We ran r2SCAN meta-GGA on Ca5Re2N6 (C2/c) and found that its magnetic moment is 0.00 μB per formula unit.
We ran revTPSS on Pb2HfRuO6 (I4/m) (remark: another spin order may be lower) and found that its total magnetic moment is 2.01 μB per formula unit.
When La2CBr2 (Ibam) is calculated with GGA-PBE, the net magnetic moment is 0.00 μB per formula unit.
When K2Be5C3N8 (P1) is calculated with r²SCAN+rVV10, the magnetic moment is 0.00 μB per formula unit.
We ran r²SCAN+D4 on C10H10O4S2 (P-1) and found that its net magnetic moment per formula unit is 0.00 μB.
When CoZn (P4/mmm) is calculated with GGA-PBEsol (remark: doubtful; other calculations of this phase find no net moment), the net magnetic moment is 1.12 μB per formula unit.
We ran r2SCAN meta-GGA on Cr2IrN (P63/mmc) and found that its net moment is 0.00 μB/formula unit.
We ran r2SCAN meta-GGA on HBO2 (Cc) and found that its total spin moment is 0.00 μB per formula unit.
We ran r2SCAN meta-GGA on nickelskutterudite (NiAs3) (Im-3) and found that its net moment is 0.00 μB/formula unit.
We ran r²SCAN+rVV10 on USe2Br2 (P-1) and found that its net magnetic moment is 0.00 μB/formula unit.
We ran r²SCAN+rVV10 on RbYSe2 (R-3m) and found that its magnetic moment is 0.00 μB/formula unit.
We ran r2SCAN meta-GGA on Heusler-type Mn3Si and found that its net moment is 1.0 μB/formula unit.
We ran r2SCAN meta-GGA on Y8Si11 (P-6m2) and found that its total magnetic moment is 0.00 μB per formula unit.
When zircon-type ScPO4 (I41/amd) is calculated with r2SCAN meta-GGA, the net magnetic moment per formula unit is 0.00 μB.
When Ba3La4O9 (R3) is calculated with r2SCAN meta-GGA, the total magnetic moment is 0.00 μB/formula unit.
When MnFe2Pd4Co5 (Pmm2) is calculated with GGA-PBEsol (remark: another spin order may be lower), the net magnetic moment is 18.78 μB per formula unit.
When Gd8AgGa7O24 (P-1) is calculated with r2SCAN meta-GGA (remark: the magnetic order is undecided), the net moment per formula unit is 0.00 μB.
We ran r2SCAN meta-GGA on ScNbC2 (R-3m) and found that its magnetic moment is 0.00 μB/formula unit.
We ran r2SCAN meta-GGA on Sc3CoNi2Bi3 (Imm2) and found that its magnetic moment is 0.00 μB/formula unit.
When SrLaGe3 (I-42d) is calculated with r2SCAN meta-GGA, the total magnetic moment is 0.00 μB/formula unit.
We ran r²SCAN+rVV10 on NiMn2GeO6 (R3) and found that its net magnetic moment per formula unit is 4.0 μB.
When BaPt3Ga5 (Cmcm) is calculated with r2SCAN meta-GGA, the net moment per formula unit is 0.00 μB.
We ran r2SCAN meta-GGA on CaBi2O6 (P-31m) and found that its net magnetic moment is 0.00 μB/formula unit.
When Ra2MgF6 (P-3m1) is calculated with r2SCAN meta-GGA, the net magnetic moment per formula unit is 0.00 μB.